Calculated properties

According to r2SCAN with HSE06 band edges, Ti on Nb's site in CsNbB2O6 in Pmn21 has a zero-phonon line for electron capture in charge state 0 of 3.34 eV, a relaxation energy for electron capture in charge state 0 of 1.54 eV, a ⟨ħω⟩ (e⁻ capture, initial q = 0) of 66 meV, a lower-bound Huang-Rhys factor for capture of an electron by the defect with charge 0 of 23.4, a classical nonradiative multiphonon (NMP) barrier for electron capture in charge state 0 of 0.53 eV and a peak emission energy E$_{em}$ for electron capture at charge 0 (if radiative) of 1.80 eV.
At the DFT-r2SCAN level, TiYSbO$_6$ in P312, No. 149 (temp. 300 K) shows a median phonon mean free path for heat conduction of 41 nm, a median heat-carrier speed of 3.4 km/s and a median τ$_{ph}$ (heat carriers) of 11 ps.
According to r2SCAN+rVV10, AuPdRb$_5$O$_2$ in P4/mmm, No. 123 has a bulk resistivity times mean free path along the axis where the product is largest of 300 ×10⁻¹⁶ Ω m².
According to HISS, AlCdLiTe$_3$ in Cm, No. 8 has a theoretical E$_{gap}$ of 2.54 eV.
According to DFT-r2SCAN, the Sr-Ti pair (Sr$_{\mathrm{Hf}}$–Ti$_{\mathrm{Hf}}$) in HfO$_2$ in Pca2$_1$, No. 29 (remark: the host may rearrange around Sr_Hf–Ti_Hf(+2); the host may rearrange around Sr_Hf(+2)) has an association energy for Sr$_{\mathrm{Hf}}^{2+}$ + Ti$_{\mathrm{Hf}}^{0}$ → (Sr$_{\mathrm{Hf}}$-Ti$_{\mathrm{Hf}}$)$^{2+}$ (> 0 is attractive) of 0.49 eV.
According to HSE06 + SOC, free carriers (electrons) in ZrSrO$_3$ in Cmcm, No. 63 has a thermopower at 900 K for a doping level of 1e+18 cm⁻³ of -649 μV K⁻¹, a thermopower at 900 K for a doping level of 1e+19 cm⁻³ of -452 μV K⁻¹, a thermopower at 900 K for a doping level of 1e+20 cm⁻³ of -264 μV K⁻¹ and a thermopower at 900 K for a doping level of 1e+21 cm⁻³ of -127 μV K⁻¹.
According to DFT-PBEsol, SnNiPd$_2$ in P4/mmm, No. 123 (remark: without LO-TO splitting) has a highest Γ-point phonon frequency of 224 cm^-1.
According to DFT-r2SCAN, TiSnB$_2$O$_6$ in R$\bar{3}$, No. 148 has an energy above the ground-state hull of 66 meV atom⁻¹, an E$_{coh}$ of 6.24 eV per atom, a density of 4.24 g/cm3 and a DFT+SOC formation energy of -2.495 eV per atom.